DFT results

Within r2SCAN meta-GGA, Hf3Nb2B6 (Cmmm) is found to have an energy above competing phases of 5 meV/atom and a states at Fermi level of 0.28 per eV per atom.
Within r2SCAN meta-GGA, trigonal GaSi5 (P-3m1) is found to have an energy above competing phases of 20 meV/atom and a states at Fermi level of 0.04 per eV per atom.
Within r²SCAN+rVV10, monoclinic As3In3MgTe (C2/m) is found to have an energy above competing phases of 81 meV/atom and a states at Fermi level of 0.16 per eV per atom.
Within r2SCAN meta-GGA, trigonal C9Ta14TiV3 (P3) (remark: with spin-orbit coupling) is found to have an energy above competing phases of 41 meV/atom.
Within r2SCAN meta-GGA, Tl2ZrO3 (Pnma) is found to have an energy above competing phases of 9 meV/atom.
Within r2SCAN meta-GGA, monoclinic Li29Zn2O(CN2)15(NH2) (Cm) is found to have an energy above competing phases of 32 meV/atom.
rhombohedral AlCoFe2In3O10 (R3m) was studied in r²SCAN+U, where its energy above competing phases equals 35 meV/atom.
Within r2SCAN meta-GGA, orthorhombic ordered Cs0.4K0.2Li0.4I (Pnma) is found to have an energy above competing phases of 28 meV/atom.
triclinic Al6Mg5O14 (P-1) was studied in r2SCAN meta-GGA, where its energy above competing phases equals 34 meV/atom and its cohesive energy equals 5.97 eV/atom.
Within HSE06 hybrid DFT, rhombohedral BaBiO6SbSr (R3) (remark: with spin-orbit coupling) is found to have an energy above competing phases of 51 meV/atom.
Within r²SCAN+U, orthorhombic AlLiMg2O8V4 (C222) is found to have an energy above competing phases of 33 meV/atom.
Cd3IrO6 (P-31c) was studied in r2SCAN meta-GGA, where its energy above competing phases equals 38 meV/atom.
OsNbO4 (Pnc2) was studied in r2SCAN meta-GGA, where its energy above competing phases equals 68 meV/atom.
orthorhombic AgBiLi2 (Pnma) was studied in r²SCAN+D4, where its energy above competing phases equals 24 meV/atom and its states at Fermi level equals 0.03 per eV per atom.
cubic GeSe (P213) was studied in r2SCAN meta-GGA, where its energy above competing phases equals 69 meV/atom.
BaAc4NiS4 (Pmmn) was studied in r2SCAN meta-GGA, where its energy above competing phases equals 36 meV/atom and its states at Fermi level equals 0.47 per eV per atom.